## delta-Al$_{3}$Pd$_{2}$, Ga on the Al site (Ga$_\text{Al}$) (6-fold site), 1/18 substitution
PET-OMAD-S (machine-learned potential) results
energy of substitution: 0.43 eV

## TiSn2S6 [P-3m1], Ta substituting for Ti, 1 in 4
vdW-DF2 results
remark: doubtful: it includes the strain energy of another functional's geometry
energy of substitution: 1.01 eV

## GeO$_{4}$Si [P$\bar{4}$2$_{1}$m, No. 113], B on the Ge site (B$_\text{Ge}$), 1/4 substitution
vdW-DF-cx results
remark: doubtful: it includes the strain energy of another functional's geometry
energy of substitution: 1.81 eV

## Mo2SSe2Te [P3m1], Sb substituting for Se (site 1 of 2), 1 in 8
r2SCAN results
remark: doubtful: it includes the strain energy of another functional's geometry
energy of substitution: 2.05 eV